formula; symmetry; functional; mean interband ε2 from 800 to 2500 nm
rhombohedral Nb3TiCa3N8; R-3m; DFT-r2SCAN; 1.5
orthorhombic CoScB2; Pnma; DFT-r2SCAN; 28